- D022 tantalum trialuminide: EAM (force field) unit cell volume 134.7 Å³, number of formula units Z 2
- MoNi$_{2}$Pd$_{6}$ [C2/m]: r²SCAN unit cell volume (18 atoms) 252.5 Å³, volume per atom 14.03 Å³
- hcp Ag [P63/mmc]: mBEEF conventional cell volume (2 atoms) 35.01 Å³, volume per atom 17.51 Å³
- D019 Mg$_{3}$Y: SCAN+rVV10 cell volume 197.6 Å³, number of atoms in the cell 8
- Sc$_{4}$ZrN$_{2}$ [R3m]: r²SCAN volume of the unit cell (hexagonal axes) 355.9 Å³, number of formula units Z 3, volume per atom 16.95 Å³
- Fe$_{2}$CuAl [F$\bar{4}$3m]: r²SCAN unit cell volume 195.0 Å³, number of atoms in the cell 16, volume per atom 12.19 Å³
- tetragonal ErRu₂Si₂ [I4/mmm]: GGA-PBEsol volume of the conventional unit cell 162.4 Å³, number of atoms in the cell 10, volume per atom 16.24 Å³
- Bi3SbTe4S2 [Pm]: rVV10 conventional cell volume 324.0 Å³, number of formula units Z 1
- Ga$_{2}$AlSb$_{3}$ [C2/m]: PET-OMat-S (machine-learned potential) volume of the unit cell 285.3 Å³, number of atoms in the cell 12, volume per atom 23.77 Å³
- MgMn$_{3}$Se$_{4}$ [P$\bar{4}$m2]: SevenNet-0 (machine-learned potential) unit-cell volume 212.0 Å³, number of atoms in the cell 8
- Ag$_{5}$InSnSb [Pmm2]: PW91 unit-cell volume 168.0 Å³, number of atoms in the cell 8
- Ta2MoN3 [R32]: AM05 unit cell volume (hexagonal axes, 18 atoms) 186.6 Å³
- D022 TiAl3 [I4/mmm]: DFT-LDA cell volume (8 atoms) 121.2 Å³
- Sr$_{2}$CaMgF$_{8}$ [I4/mmm]: DFT-LDA unit cell volume 317.6 Å³, number of formula units Z 2
- titanium monosilicide (TiSi) [Cmmm]: r2SCAN+rVV10 cell volume V (Z = 2) 57.14 Å³
- magnesium tungsten oxide (MgWO$_{4}$) [I4$_{1}$/a]: HSE volume of the unit cell 263.1 Å³, number of formula units Z 4
- Ti$_{3}$Zn$_{2}$In [P4/mmm]: MACE-MPA-0 (machine-learned potential) conventional cell volume 100.6 Å³, number of atoms in the cell 6
- Mo$_{3}$N [Amm2]: r²SCAN volume of the unit cell 103.6 Å³, number of atoms in the cell 8
- Sn2HfGeP4 [Cm]: GGA-PBEsol conventional cell volume (16 atoms) 405.9 Å³
- Ba$_{2}$SrZn$_{3}$O$_{6}$ [C2]: MACE-MPA-0 (machine-learned potential) conventional cell volume 408.1 Å³, number of atoms in the cell 24
- ZrRh$_{2}$Ga [Fm$\bar{3}$m]: MACE-MPA-0 (machine-learned potential) cell volume V 252.1 Å³, number of atoms in the cell 16, volume per atom 15.76 Å³
- YSc4BN6 [P4mm]: MACE-MPA-0 (machine-learned potential) unit cell volume 140.6 Å³, number of formula units Z 1
- Hf3Nb2N5 [R-3m]: r²SCAN unit cell volume (hexagonal axes, Z = 3) 335.5 Å³
- Cs$_{4}$PtH$_{6}$ [Im$\bar{3}$m]: r2SCAN+rVV10 cell volume V (22 atoms) 687.7 Å³, volume per atom 31.26 Å³